orthorhombic CaTiO3 (space group Pnma) / GGA-PBEsol / unit cell volume: 221.1 Å³ / number of atoms in the cell: 20
LaCrO3 (space group P63/mmc) / SevenNet-0 (machine-learned potential) / volume of the conventional unit cell (Z = 2): 146.4 Å³
Ti₂Co₃NiGe₄ (space group C222) / PET-OMat-S (machine-learned potential) / unit cell volume: 281.3 Å³ / number of atoms in the cell: 20
BiSbSeTe2 (space group C2/m) / PET-MAD-S 1.6+D3(BJ) (machine-learned potential) / unit cell volume (20 atoms): 638.3 Å³ / volume per atom: 31.92 Å³
GaMo₃O₆ (space group R3̄) / r²SCAN / cell volume (hexagonal axes): 715.2 Å³ / number of atoms in the cell: 60 / volume per atom: 11.92 Å³
RbPbCuCl5 (space group C2/c) / r²SCAN+U+rVV10 / unit-cell volume: 968.6 Å³ / number of atoms in the cell: 32
NiPd₁₄Sb (space group Amm2) / r²SCAN / unit-cell volume: 481.6 Å³ / number of formula units Z: 2
La2Cl3I3 (space group Amm2) / PBE+D3(BJ) / conventional cell volume: 502.8 Å³ / number of atoms in the cell: 16
thortveitite-type Cd2As2O7 (space group C2/m) / CHGNet 0.3.0 (machine-learned potential) / unit cell volume (Z = 2): 318.5 Å³
Co₆Pd₂FeNi (space group Amm2) / r²SCAN / volume of the conventional unit cell: 236.5 Å³ / number of formula units Z: 2
gallium orthoborate (GaBO₃) (space group C2/m) / r²SCAN / unit-cell volume (20 atoms): 162.8 Å³
MgRh2Tl (space group Cmmm) / r²SCAN / cell volume V: 258.9 Å³ / number of atoms in the cell: 16
U₄B₃C₅ (space group Pmm2) / PET-MAD-S 1.6 (machine-learned potential) / unit cell volume (Z = 1): 136.4 Å³
Sb₂CoFeO₆ (space group R3) / GGA-PBEsol / volume of the unit cell (hexagonal axes): 342.6 Å³ / number of atoms in the cell: 30
Mo₁₇TcS₃₆ (space group Amm2) / HSE06+D3 / unit cell volume: 1795 Å³ / number of atoms in the cell: 108
Y₃SbO₆ (space group I2₁3) / HSE / volume of the unit cell: 1208 Å³ / number of atoms in the cell: 80 / volume per atom: 15.10 Å³
ZnTiSb2O6 (space group Pc) / r²SCAN+rVV10 / cell volume V: 267.0 Å³ / number of formula units Z: 2
PdPt₄Ni₃ (space group P4mm) / GGA-PBEsol / cell volume V: 106.6 Å³ / number of formula units Z: 1 / volume per atom: 13.33 Å³
MgAs₂O₆ (space group P3̄1m) / r²SCAN+D3(BJ)-ATM / conventional cell volume: 88.87 Å³ / number of atoms in the cell: 9
La₂ZrTiGe₂ (space group Immm) / PET-OMat-S (machine-learned potential) / conventional cell volume: 294.6 Å³ / number of atoms in the cell: 12
Mn₃Pt (space group P6₃/mmc) / LDA / cell volume V (8 atoms): 89.72 Å³
W₂CoPt₅ (space group Amm2) / EAM (force field) / volume of the conventional unit cell (Z = 2): 245.8 Å³
ScPt (space group R3̄m) / LDA / volume of the conventional unit cell (hexagonal axes, Z = 3): 100.8 Å³ / volume per atom: 16.79 Å³
NaCuF₄ (space group C2/m) / r²SCAN / unit cell volume: 150.4 Å³ / number of atoms in the cell: 12
W₂Mo (space group P4/mmm) / EAM (force field) / cell volume (Z = 2): 95.31 Å³
C4H6O4 (space group P21/c) / vdW-DF2 / unit cell volume (Z = 2): 265.3 Å³
PtO(NO₃)₂ (space group Cmme) / r²SCAN+rVV10 / cell volume V (40 atoms): 498.4 Å³
Sr₂NbPbO₆ (space group P4/mmm) / GGA-PBEsol / volume of the conventional unit cell: 146.3 Å³ / number of atoms in the cell: 10
Al₈C₅N (space group R3̄m) / r²SCAN / cell volume (hexagonal axes, 42 atoms): 483.8 Å³
FeNi₃Pt₄ (space group I4/mmm) / GGA-PBEsol / volume of the conventional unit cell: 208.0 Å³ / number of atoms in the cell: 16
MoMnBr₅ (space group C2/c) / GGA-PBEsol / unit cell volume (28 atoms): 846.0 Å³
LiCa₂CeSeS₃ (space group Pnma) / r²SCAN / volume of the conventional unit cell: 732.8 Å³ / number of atoms in the cell: 32